Simulation summary

At the r2SCAN+rVV10 level, HfS2 on GeBi2Te4 shows an Eb of 14.05 meV/Å², a d_int of 3.482 Å and an interfacial dipole shift of 0.14 eV. According to r2SCAN+rVV10, a-C-B (28 at.% B, balance C, density 2.901 g/cm³) (remark: a learned potential made the glass) has an E of 515 GPa, a mean coordination number ⟨r⟩ of 3.92, an average bond length of 1.580 Å, an E_form of 0.498 eV per atom and a P of 9.9 GPa. At the evGW0@r2SCAN level, Ag6AsPO8 (space group R3) (biaxially strained by -3% in the (10-10) plane) (remark: doubtful: the cells may differ in a second way, such as a distortion that only some of them made, so their differences needn't come from the stated change) shows a calculated lowest direct band-gap energy E_dir of 1.802 eV. According to r²SCAN, EuCd11 (space group I41/amd) has a N_5d(EF) of Eu in states/(eV·Eu atom) of 0.53, a N_4f(EF) of Eu in states/(eV·Eu atom) of 0.15 and a N_4d(EF) of Cd in states/(eV·Cd atom) of 0.004.